KHg(SCN)₃ (P2₁/m) was studied in DFT (r2SCAN), where its calculated E_g^dir (with SOC) equals 2.40 eV.

LiTaIrAl (F4̄3m) was studied in DFT (r2SCAN), where its calculated E_g^dir (with SOC) equals 1.55 eV.

Within r2SCAN+rVV10, Cs₃TeF (Pm3̄m) is found to have a calculated E_g^dir (with SOC) of 2.53 eV.

RbTlH₂Cl₄ (I422) was studied in r2SCAN+rVV10, where its calculated E_g^dir (with SOC) equals 4.09 eV.

Within DFT (r2SCAN), CeTh₂O₆ (P3̄m1) is found to have a calculated E_g^dir (with SOC) of 2.13 eV.

Ca₅GeSb₂ (Pnma) was studied in r2SCAN+rVV10, where its calculated E_g^dir (with SOC) equals 0.48 eV.

Na₃Cd₂PaS₆ (C2/m) was studied in DFT (r2SCAN), where its calculated E_g^dir (with SOC) equals 1.82 eV.

RbSb2Po4 (P-1) was studied in r2SCAN+rVV10, where its calculated E_g^dir (with SOC) equals 0.30 eV.